Calculated properties

Crystal & Symmetry & Case & Theory & Remark & Result \\
\hline
monoclinic Rb2HgCl4 & P2_1/m & - & HSE06 hybrid DFT & - & theoretical band gap 4.1 eV \\
triclinic AgH2Cl4 & P-1 & - & r²SCAN+rVV10 shifted to the HSE06 gap & - & refractive index at long wavelengths 2.09; electronic permittivity 4.39; refractive index at 589 nm 1.52; birefringence at long wavelengths 0.761; birefringence at 589 nm 0.913; onset of direct absorption at 1 per μm 1.64 eV \\
tetragonal EuRh2Ge2 & I4/mmm & - & r2SCAN meta-GGA & - & wavelength (dip in reflectance) 490 nm; reflectance (dip in reflectance) 39 % \\
glassy Ta17.7Si9.3Al4O68.9 & - & - & r2SCAN meta-GGA & a learned potential made the glass & static dielectric constant 9.594 \\
orthorhombic FeB & Cmcm & biaxially strained by +2.4% in the (001) plane & DFT (PBEsol) & - & lowest optical phonon at the zone centre (negative if imaginary) 217.1 cm⁻¹ \\
tetragonal MgBeSe2 & I-42d & - & HSE06 hybrid DFT & - & theoretical least direct gap 3.62 eV \\
monoclinic Ca3Ta2O8 & C2/c & T/K = 300 & r2SCAN meta-GGA & - & lattice thermal conductivity 1.9 W/(m K); isotopically pure lattice thermal conductivity 1.9 W/(m K); lattice thermal conductivity in 100 nm grains 1.7 W/(m K); lattice thermal diffusivity 0.85 mm²/s; isochoric heat capacity 2.28 MJ/(m³ K); heat capacity weighted anharmonic linewidth percent of frequency 5.1 \\
hexagonal Ti2GaN & P6_3/mmc & - & r2SCAN meta-GGA & - & percent change of axes for 1 percent of volume (a) 0.33; percent change of axes for 1 percent of volume (c) 0.34 \\
monoclinic CsKIn2O2 & Cm & - & r2SCAN meta-GGA & - & lowest optical phonon at the zone centre (negative if imaginary) 54.16 cm⁻¹ \\
monoclinic InAlTe3 & Cc & - & r²SCAN+rVV10 and r²SCAN & - & elastic constant (C46) -6.1 GPa \\
scheelite-type EuWO4 & - & - & PBE+U & - & net moment 1.2 μB/atom \\
orthorhombic CsCdP3O9 & Pnma & point defect Ba_Cs, in the growth limit that most favours this defect & r²SCAN with HSE06 band edges & - & formation energy with Fermi level in mid gap 0.45 eV \\
monoclinic Na2CuV2O4F6·2H2O & P2_1/c & - & r2SCAN meta-GGA & - & energy above hull 0.0 meV/atom; cohesive energy 4.43 eV/atom; density 3.25 g/cm³ \\
orthorhombic Y2FeNi2 & Immm & - & r2SCAN meta-GGA & - & nearest neighbours (Fe–Ni) 2.40 Å; nearest neighbours (Y–Ni) 2.89 Å \\
cubic Mg3SnO & Pm-3m & - & DFT-LDA & - & energy of formation -1.2 eV/atom \\
cubic NbN & - & - & r2SCAN meta-GGA & - & states at the Fermi level per eV per atom of its element (Nb 4d) 0.69; states at the Fermi level per eV per atom of its element (N 2p) 0.13 \\
cubic V4Ni2N & Fd-3m & - & r2SCAN meta-GGA & - & states at the Fermi level 0.63 per eV per atom \\
glassy Si34.1Zr2.2O45.9N17.8 & - & - & r2SCAN meta-GGA & a learned potential made the glass & static dielectric constant 5.574 \\
Cs2CdV2O6Cl2 & Cm & - & r2SCAN meta-GGA & - & largest Pockels coefficient 3.64 pm/V; largest n3r 20.7 pm/V; largest n3r over the permittivity along the field 2.21 pm/V \\
tetragonal Zn5Al4 & I4/mmm & - & r2SCAN meta-GGA & - & interband ε2 (3 eV) 9.8; interband ε2 (5 eV) 1.4 \\
orthorhombic Mg3HgS4 & Cmmm & under +5.4% shear between [100] and [010] & AM05 & - & energy relative to the unstrained cell 6.889 meV/atom; shear stress 2.203 GPa \\
Ag2Ga2Te3Se & C2 & Se vacancy & DD-RSH-CAM & - & transition level above valence band (+2/0) 0.29 eV; transition level below conduction band (+2/0) 1.28 eV; transition level above valence band (0/-1) 0.91 eV; transition level below conduction band (0/-1) 0.66 eV; transition level above valence band (-1/-2) 1.26 eV; transition level below conduction band (-1/-2) 0.31 eV \\
Ir2ZnGa & Fm-3m & Sn substituting for Ga, 1 in 8 & HSE06 hybrid DFT & doubtful & density of states within about 0.4 eV of the Fermi level 0.197 states/eV per atom \\
RbCdTiCl6 & Cc & - & r²SCAN+U+rVV10 & - & energy above hull 29 meV/atom; density 2.85 g/cm³ \\
delafossite AgInO2 & - & under uniaxial strain of +2.4% in the [1-100] direction, other dimensions fixed & HSE06 hybrid DFT & - & lowest optical phonon at the zone centre (negative if imaginary) 82.69 cm⁻¹ \\
rhombohedral LiNCO & R3m & - & DFT-LDA & - & volume 10 Å³/atom \\
tetragonal K2SCl4 & I4/mmm & - & vdW-DF2 & - & elastic constant C33 26.54 GPa; elastic constant C44 7.53 GPa; Poisson's ratio (Hill average) 0.276; longitudinal speed of sound in a polycrystal 3.700 km/s; transverse speed of sound in a polycrystal 2.057 km/s; elastic Debye temperature 219.6 K \\
orthorhombic Zn(OH)F & Pnma & - & r2SCAN meta-GGA & - & static permittivity 8 \\
cubic Sr2HfZrO6 & Fm-3m & electrons & r²SCAN with spin–orbit coupling & - & highest power factor over relaxation time (with a coefficient of at least 100 microvolt per K, 300 K) 8.9 ×10¹⁰ W/(m K² s); highest power factor over relaxation time (with a coefficient of at least 100 microvolt per K, 600 K) 34 ×10¹⁰ W/(m K² s) \\
orthorhombic NaRhZrO4 & Imma & point defect O_i, in the growth limit that most favours this defect & r²SCAN with HSE06 band edges & - & formation energy with Fermi level at valence band top (charge 0) 1.62 eV; formation energy with Fermi level at valence band top (charge -1) 3.04 eV; formation energy with Fermi level at valence band top (charge -2) 5.03 eV \\
orthorhombic Pd6Ag2Au & Fmmm & - & r2SCAN meta-GGA & - & plasma frequency 5.25 eV; rms Fermi velocity 4.28 ×10⁵ m/s; resistivity times mean free path 9.57 ×10⁻¹⁶ Ω m²; lowest plasma frequency 4.85 eV; highest plasma frequency 5.57 eV; resistivity times mean free path along best axis 8.40 ×10⁻¹⁶ Ω m² \\
tetragonal CaY3Pt4 & I4/mmm & - & r2SCAN meta-GGA & - & states at Fermi level with spin-orbit coupling 0.48 per eV per atom; cohesive energy with spin-orbit coupling 5.53 eV/atom \\